* monoclinic Ga$_{3}$AlN$_{2}$PAs (Cm, no. 8): SevenNet-l3i5 (machine-learned potential) unit cell volume 256.9 Å³, number of atoms in the cell 16, volume per atom 16.06 Å³
* Cs2CuPbF6 (Fm-3m): GGA-PBEsol unit cell volume 707.9 Å³, number of atoms in the cell 40
* orthorhombic ordered GaP$_{0.5}$As$_{0.5}$ (Pmc2$_{1}$, no. 26): GFN1-xTB (tight binding) unit cell volume 185.5 Å³, number of atoms in the cell 8, volume per atom 23.19 Å³
* pyroxene-type GaBiO$_{3}$: r2SCAN+rVV10 unit cell volume 273.8 Å³, number of atoms in the cell 20
* orthorhombic BWO (Cmce, no. 64): r2SCAN meta-GGA unit cell volume 487.7 Å³, number of formula units Z 4, volume per atom 13.55 Å³
* cubic NpGdBa$_{2}$O$_{6}$ (Fm-3m, no. 225): r2SCAN+U unit cell volume (Z = 4) 677.6 Å³
* CsCl-type TlLa (Pm-3m, no. 221): r2SCAN meta-GGA unit cell volume (Z = 1) 62.92 Å³
* trigonal NbTa$_{2}$K$_{3}$O$_{9}$ (P-3m1, no. 164): r2SCAN meta-GGA unit cell volume (Z = 1) 190.9 Å³